First-principles data

1. BaNaP₃O₉ [P2₁2₁2₁]: DFT-LDA volume of the unit cell 744.8 Å³, number of formula units Z 4
2. MoNiPS₂ [P3m1]: r2SCAN meta-GGA volume of the unit cell 82.70 Å³, number of formula units Z 1